Simulation summary

Li2PdS in No. 216; HSE06 hybrid DFT; theoretical direct band gap: 0.17 eV